Computed values

[DFT-r2SCAN] Hf2Zr2CuAu intermetallic [No. 123], (102) slab: γ_surf = 1.87 J m⁻²
[mBEEF] FePt5 [Cmmm]: net magnetization = 0.78 μB/atom
[DFT (LDA)] chromium nickel telluride (CrNi3Te4) [No. 160], 120° spiral magnetic order (remark: doubtful): ΔE relative to the FM-initialised state = 43.28 meV per Cr atom
[r2SCAN with HSE06 band edges] Ca2SiB2O7 [P-421m], Ca vacancy: number of unpaired electrons in the -1 charge state = 1, number of unpaired electrons in the -2 charge state = 0.00
[r2SCAN shifted to the HSE06 gap + spin-orbit coupling] lead thorium chloride (Pb2ThCl8) [No. 8]: direct absorption onset at α = 1 μm⁻¹ = 4.07 eV, theoretical absorption onset relative to the band gap = 0.28 eV, direct absorption onset at α = 10 μm⁻¹ = 4.32 eV, direct-transition absorption coefficient α(589 nm) = 0.00 per μm, ideal solar cell efficiency for a 0.5 μm thick absorber with direct absorption only = 0.0 %
[DFT-PBEsol] calcium ruthenium tin germanide (CaRu3SnGe) [No. 187]: lowest zone-center optical phonon frequency (negative if imaginary) = -144.1 cm-1
[r2SCAN with HSE06 band edges] silver cadmium phosphide (Ag2Cd3P10) [No. 160], Ge_{P} defect, crystallographic site 3a located at 0, 0, 0.53: (-1/0) level relative to the valence band maximum = 0.56 eV, (-1/0) level's depth below the conduction band minimum = 0.97 eV
[DFT-HSE06] luzonite Ga3AlAs4 [P-43m], As on Ga's site (remark: further charges may be stable): PL band width W(300 K) for hole capture by the 0 state = 0.20 eV
[DFT-r2SCAN] titanium lead oxide (Ti6Pb2O) [No. 164], (0001) slab, outermost layer a half-occupied layer of O, subsurface Pb: average surface stress (fxx + fyy)/2 (positive in tension) = 1.0 N/m
[DFT-HSE06] (NH4)2VOF4·H2O [No. 14]: highest V on-site moment magnitude within atom-centered spheres = 0.73 Bohr magnetons, highest O on-site moment magnitude within atom-centered spheres = 0.11 Bohr magnetons
[DFT-r2SCAN] B20 PdAl: root-mean-square displacement of Pd along one axis at 298 K = 0.070 Å, root-mean-square displacement of Al along one axis at 298 K = 0.077 Å
[PET-OMAD-S (machine-learned potential)] zirconium hafnium carbide (Zr4HfC4) [No. 87]: heat of formation = -0.89 eV/atom
[DFT (LDA)] Rb2HgGeSe4 [No. 82], (100) slab, 7.7 Å thick film: theoretical smallest valence-to-conduction band gap at the same k-point = 1.398 eV
[DFT-r2SCAN] ZrFe intermetallic [No. 221], neutral H_{i} defect, 32 atoms per supercell: mean density of states in a window of roughly ±0.4 eV centred on EF = 0.839 states/eV per atom, spin polarisation near the Fermi level = -28.18 %, largest local magnetic moment (spin contribution) = 1.642 Bohr magnetons
[DFT-r2SCAN] zinc selenide (ZnSe), interstitial As (As_{i}) diffusion, 1- charge state (remark: In r2SCAN, at the highest saddle, a mostly filled level lies 0.18 eV above the host's conduction edge, so with that method's gap the defect may not hold this charge there): migration barrier in all three dimensions = 0.76 eV
[DFT-PBEsol] ScBS3 [No. 167]: me* = 0.79 m_0